compound & space group & method & remark & K/μ & compressional wave velocity [km s⁻¹] & transverse wave speed c$_{T}$ [km s⁻¹] & average sound speed v$_{avg}$ [km s⁻¹] & T$_{Debye}$ [K] & minimum lattice thermal conductivity κ$_{min}$ [W m⁻¹ K⁻¹] & experiment \\
\hline
T′-CuEu$_{2}$O$_{4}$ & - & r²SCAN & - & 2.07 & 5.54 & 3.01 & 3.35 & 426 & 1.2 & Debye temperature 172 K (T', ceramic, for Eu, Eu site only, not whole lattice; sintered 1000 C, Mössbauer line area) \\
Ga$_{4}$Ni$_{4}$Eu$_{3}$ & I-43m & r²SCAN & metallic, and in good metals electrons carry most of the heat & 2.26 & 4.15 & 2.19 & 2.44 & 275 & 0.68 & - \\
CrCl$_{3}$·6H$_{2}$O & C2/c & r²SCAN+U+rVV10 & - & 2.74 & 4.16 & 2.06 & 2.32 & 317 & 0.98 & - \\
HfSc$_{3}$Ag$_{3}$S$_{8}$ & C2/m & r²SCAN & - & 2.34 & 3.49 & 1.82 & 2.04 & 219 & 0.52 & - \\
SnMg$_{2}$Ba$_{2}$Si & P4mm & r²SCAN & metallic, and in good metals electrons carry most of the heat & 1.44 & 3.97 & 2.38 & 2.63 & 250 & 0.49 & - \\
HfZr12In3 & P4/mmm & r²SCAN & metallic, and in good metals electrons carry most of the heat & 1.99 & 4.69 & 2.57 & 2.87 & 302 & 0.68 & - \\
Hf$_{3}$ScMg$_{2}$N$_{6}$ & C2/m & r²SCAN & metallic, and in good metals electrons carry most of the heat & 1.32 & 7.03 & 4.32 & 4.77 & 633 & 1.7 & - \\
ScPt2Ag & P4/mmm & r²SCAN & metallic, and in good metals electrons carry most of the heat & 2.42 & 4.43 & 2.28 & 2.56 & 300 & 0.78 & - \\
KH$_{4}$C$_{2}$PO$_{6}$ & P2$_{1}$ & r²SCAN & - & 1.58 & 4.14 & 2.42 & 2.69 & 360 & 1.0 & - \\
GaZn$_{2}$Ba$_{2}$ & C2/m & r²SCAN & metallic, and in good metals electrons carry most of the heat & 2.76 & 2.65 & 1.31 & 1.47 & 142 & 0.31 & - \\
FeTh$_{2}$B$_{10}$ & Pbam & r²SCAN & metallic, and in good metals electrons carry most of the heat & 1.25 & 7.52 & 4.68 & 5.16 & 709 & 2.0 & - \\
AlBa$_{8}$ & I4/mmm & r²SCAN & metallic, and in good metals electrons carry most of the heat & 1.65 & 2.14 & 1.24 & 1.38 & 106 & 0.17 & - \\
CoNiLa$_{2}$O$_{6}$ & P2$_{1}$/c & r²SCAN+U & - & 2.32 & 6.07 & 3.17 & 3.55 & 469 & 1.4 & - \\
VBa$_{2}$OF$_{6}$ & Cc & r²SCAN+U & - & 2.10 & 4.55 & 2.46 & 2.74 & 329 & 0.86 & - \\
Ni$_{2}$YCa & Amm2 & r²SCAN & metallic, and in good metals electrons carry most of the heat & 2.12 & 4.31 & 2.32 & 2.59 & 280 & 0.66 & - \\
WNb$_{3}$Ba$_{2}$O$_{12}$ & R-3m & r²SCAN+U & - & 1.33 & 5.96 & 3.65 & 4.03 & 479 & 1.2 & - \\
Rh$_{2}$FeMg & P4/mmm & r²SCAN & metallic, and in good metals electrons carry most of the heat & 1.92 & 5.70 & 3.16 & 3.52 & 434 & 1.1 & - \\
Al$_{2}$Ga$_{2}$MgSr & P-3m1 & r²SCAN & metallic, and in good metals electrons carry most of the heat & 1.77 & 4.70 & 2.67 & 2.96 & 317 & 0.72 & - \\
PdY$_{6}$S$_{4}$ & Cmcm & r²SCAN & metallic, and in good metals electrons carry most of the heat & 1.87 & 5.37 & 3.00 & 3.34 & 350 & 0.79 & - \\
RhBa$_{6}$O$_{2}$ & C2/m & r²SCAN+rVV10 & metallic, and in good metals electrons carry most of the heat & 1.75 & 2.16 & 1.23 & 1.37 & 116 & 0.21 & - \\
Ho2BiO2 & I4/mmm & r²SCAN & metallic, and in good metals electrons carry most of the heat & 2.10 & 3.68 & 1.99 & 2.22 & 244 & 0.58 & - \\
CuAsS & R-3m & r²SCAN+rVV10 & metallic, and in good metals electrons carry most of the heat & 2.14 & 3.84 & 2.06 & 2.30 & 258 & 0.63 & - \\
InAuPdHf & F-43m & r²SCAN & metallic, and in good metals electrons carry most of the heat & 5.59 & 3.74 & 1.42 & 1.61 & 182 & 0.53 & - \\
TiTaCrRh & P4mm & r²SCAN & metallic, and in good metals electrons carry most of the heat & 3.07 & 5.36 & 2.56 & 2.88 & 350 & 0.97 & - \\